DFT results

## rhombohedral SrCaF4 (strontium calcium fluoride) [R-3m, #166]
r2SCAN results
hole mass (in the ab plane): 3.4 m_e
hole mass (along c): 3.8 m_e

## rocksalt indium(III) arsenide [Fm-3m, #225], point defect Ta_In, 1 out of 16
HSE06 results
density of states within about 0.4 eV of the Fermi level: 0.375 states/eV per atom

## monoclinic Ba3(SeO3)2Br2 [C2/c, #15]
r2SCAN results
energy above hull: 0.0 meV/atom
cohesive energy: 4.55 eV/atom
density: 4.74 g/cm³

## monoclinic CaMn2(PO4)2 [C2/c, #15]
HSE06 results
sizes of the largest moments within atomic spheres (Mn): 4.26 μB

## tetragonal intermetallic Ti2VAl [P4/mmm, #123]
r2SCAN results
colour CIELAB (L*): 79
colour CIELAB (a*): 1
colour CIELAB (b*): -2
colour CIELAB (C*): 2

## monoclinic Nb2(PO4)3 [C2/c, #15]
HSE06 results
computed gap of one spin: 5.21 eV

## Cu13Au2 [P-1]
r2SCAN results
mean Bader charge (Cu): 0.08 e
mean Bader charge (Au): -0.54 e

## hexagonal lead germanate [P-6, #174]
HSE06 results
computed band gap: 3.4 eV
lab value: Pb5Ge3O11 (P3): band gap = 3.2 eV (single crystal, approximate)

## hexagonal intermetallic Hf3Zr3NiBi2 [P-62m, #189]
r2SCAN results
states at the Fermi level: 0.63 per eV per atom

## orthorhombic lithium magnesium nitride, temperature: 300 K
r2SCAN results
cubic forces at classical thermal displacements percent of harmonic: 15
four phonon percent of heat carrying phonons scattering: 9
tunnelling percent of conductivity: 7

## Ba3Mn2NbO9 [C2/m]
HSE06 results
sizes of the largest moments within atomic spheres (Mn): 3.11 μB
sizes of the largest moments within atomic spheres (O): 0.18 μB

## Cs2MnSiSe4 [Fddd]
r2SCAN+rVV10 results
distance to the next valence band of its spin: 0.03 eV